r2SCAN run on orthorhombic Ba3Pt2Zn [Pnma, orthorhombic] finished: cell volume (Z = 4) = 755.3 Å³
HSE06 run on rhombohedral Sc4S [R-3m, rhombohedral] finished: cell volume (hexagonal axes, Z = 3) = 341.6 Å³
r2SCAN+U+rVV10 run on CoI2 [Pna21] finished: cell volume (12 atoms) = 434.3 Å³, volume per atom = 36.19 Å³
MACE-MPA-0 (machine-learned potential) run on Ca5Si3 [I4/mcm] finished: cell volume = 862.0 Å³, number of atoms in the cell = 32
r2SCAN run on rhombohedral U3P3S [R3c, rhombohedral] finished: cell volume (hexagonal axes) = 873.6 Å³, number of atoms in the cell = 42
PBE run on tetragonal MgZn4O5 [I-4, tetragonal] finished: cell volume = 249.4 Å³, number of formula units Z = 2
PET-OMat-S (machine-learned potential) run on Co3AuNi4 [Cm] finished: cell volume (16 atoms) = 189.1 Å³
PBEsol run on Pb5Se4Te [I4/m] finished: cell volume = 588.9 Å³, number of formula units Z = 2